First-principles data

The (110) surface of Ru5GeSi4 (P4/mmm) (8.3 Å film) was studied in r²SCAN, where its workfunction equals 4.88 eV.